With Stillinger-Weber (force field), we obtain for CdS (cadmium(II) sulfide) [Cmc2_1] a unit-cell volume of 198.7 Å³ and a number of atoms in the cell of 8.
With vdW-DF3-opt1, we obtain for InKP2S6 [Imm2] a unit-cell volume (Z = 2) of 472.1 Å³ and a volume per atom of 23.61 Å³.
Calculations on Mn2CoIn intermetallic [F-43m] with mBEEF (remark: not the ground state) yield a unit-cell volume of 234.6 Å³ and a number of atoms in the cell of 16.
Calculations on Sr2Ca2Pb2P2BiSb [Cm] with r2SCAN+SOC yield a unit-cell volume of 652.2 Å³ and a number of atoms in the cell of 20.
With r²SCAN, we obtain for Pt2Ag7Au2 intermetallic [C2/m] a unit-cell volume (Z = 2) of 387.6 Å³ and a volume per atom of 17.62 Å³.
With r²SCAN, we obtain for V11Mn8Al5 intermetallic [P4/nmm] a unit-cell volume of 663.4 Å³, a number of formula units Z of 2 and a volume per atom of 13.82 Å³.
With GGA-PBEsol, we obtain for CaZrN2 [I41/amd] a unit-cell volume (16 atoms) of 206.4 Å³.
Calculations on GaInPSb [P3m1] with GGA-PBE yield a unit-cell volume of 114.4 Å³ and a number of atoms in the cell of 4.
Calculations on the gallium aluminum antimonide GaAl2Sb3 [Imm2] with PET-OMAD-S (machine-learned potential) yield a unit-cell volume (Z = 2) of 347.2 Å³.
Calculations on K2Ag2Au intermetallic [Immm] with r²SCAN yield a unit-cell volume (10 atoms) of 281.2 Å³ and a volume per atom of 28.12 Å³.
With PBE+D3(BJ), we obtain for ZnTe (zinc telluride) [F-43m] a unit-cell volume of 228.9 Å³, a number of atoms in the cell of 8 and a volume per atom of 28.61 Å³.
Calculations on CrVO4-type vanadium(III) orthophosphate with r2SCAN+U+rVV10 yield a unit-cell volume of 254.6 Å³ and a number of atoms in the cell of 24.
Calculations on Ni [Fm-3m] with LDA yield a unit-cell volume (4 atoms) of 40.14 Å³ and a volume per atom of 10.04 Å³.
With TM, we obtain for chalcopyrite CGSe [I-42d] a unit-cell volume (16 atoms) of 344.6 Å³.
Calculations on the zirconium palladium beryllium antimonide Zr3Pd3BeSb2 [P3m1] with r²SCAN yield a unit-cell volume (9 atoms) of 184.0 Å³.
With r²SCAN, we obtain for KAuN4O12 [P2_1/c] a unit-cell volume of 522.0 Å³, a number of atoms in the cell of 36 and a volume per atom of 14.50 Å³.